Calculated properties

Formula & Space group & Method & Remark & Kinetic barrier to dissociation of surface-bound H2 with the r2SCAN meta-GGA [eV] & r2SCAN H2(g) dissociative chemisorption barrier [eV] & r²SCAN co-adsorption energy of adjacent H2 fragments [eV] & r²SCAN transition state energy for dissociative chemisorption of H2 [eV] \\
\hline
SrCu4As2(10-17) surface & R-3m & r2SCAN & on (10−17), next to Cu & 0.41 & 0.309 & -0.46 & 0.31 \\